Computed values

With MACE-MPA-0 (machine-learned potential), we obtain for Sc4As3Te (space group Cmmm, #65) a volume of the unit cell (16 atoms) of 348.8 Å³.
With GGA-PBEsol, we obtain for the hafnium zirconium carbide HfZrC2 (space group P4/mmm, #123) a unit cell volume of 49.88 Å³ and a number of formula units Z of 1.
With PET-MAD-S 1.6 (machine-learned potential), we obtain for α-boron a volume of the conventional unit cell (hexagonal axes) of 256.8 Å³ and a number of atoms in the cell of 36.
With r²SCAN, we obtain for disilicon carbide (space group I-42d, #122) a unit cell volume of 338.2 Å³ and a number of formula units Z of 8.
With r²SCAN, we obtain for the strontium cadmium silicide Sr4CdSi7 (space group Fmm2, #42) a conventional cell volume of 1142 Å³ and a number of atoms in the cell of 48.
With HSE, we obtain for hawleyite (cadmium sulfide) a conventional cell volume (8 atoms) of 203.9 Å³.
With r²SCAN, we obtain for the hafnium tungsten oxide HfW2O6 (space group Pbcn, #60) a unit-cell volume (Z = 4) of 410.4 Å³.
With r²SCAN, we obtain for SrPd2Al2 (space group I4/mmm) a cell volume of 205.8 Å³, a number of formula units Z of 2 and a volume per atom of 20.58 Å³.